Formula	Symmetry	Theory	Result
RbSiB	C2/m	PBEsol	cell volume (Z = 4) 268.4 Å³
BaSn2S5	Pccn	r2SCAN0	cell volume 825.3 Å³; number of atoms in the cell 32; volume per atom 25.79 Å³
Ga$_{2}$Se$_{3}$	R-3c	PBEsol	cell volume (hexagonal axes) 638.8 Å³; number of atoms in the cell 30
Zn3CdO4	P-43m	PBE	cell volume (8 atoms) 107.6 Å³; volume per atom 13.45 Å³
Sn2S3	R-3	rev-vdW-DF2	cell volume (hexagonal axes) 750.6 Å³; number of atoms in the cell 30; volume per atom 25.02 Å³
kesterite-type Cu$_{2}$ZnSnSe$_{4}$	-	vdW-DF3-opt1	cell volume 367.0 Å³; number of atoms in the cell 16
LaAuS2	C2/m	PBEsol	cell volume 217.0 Å³; number of formula units Z 2; volume per atom 27.12 Å³
In$_{3}$Al$_{2}$P$_{3}$Sb$_{2}$	Imm2	SevenNet-0+D3(BJ) (machine-learned potential)	cell volume 534.3 Å³; number of formula units Z 2
PbCrO$_{3}$	Pm-3m	r2SCAN+U	cell volume 57.25 Å³; number of formula units Z 1
IrCu2Zn2	C2/c	r²SCAN	cell volume (20 atoms) 257.0 Å³; volume per atom 12.85 Å³
triclinic PbBi₃₀TcSe₄₀S₈	P1, No. 1	r2SCAN+rVV10	cell volume (Z = 1) 2348 Å³; volume per atom 29.35 Å³
Ca$_{3}$YSn$_{8}$P$_{8}$	R-3m	r²SCAN	cell volume (hexagonal axes, 60 atoms) 1479 Å³; volume per atom 24.65 Å³
Ni2CuAl5	P2	EAM (force field)	cell volume 118.8 Å³; number of atoms in the cell 8
Nb3Si2	P4/mbm	r²SCAN	cell volume (Z = 2) 158.8 Å³
Nd$_{2}$Nb$_{3}$Si$_{4}$	P2$_{1}$/c	r²SCAN	cell volume 340.6 Å³; number of formula units Z 2
Ti$_{4}$GaGe	P-6m2	PBEsol	cell volume (6 atoms) 92.22 Å³